Calculated properties

| Compound | Symmetry | Functional | Result |
|---|---|---|---|
| Ca2Pd3Sn2 | R3m | OFR2 | unit-cell volume (hexagonal axes, Z = 3) 438.2 Å³ |
| CsPo | Fm-3m | DFT (PBEsol) | unit-cell volume (Z = 4) 450.4 Å³ |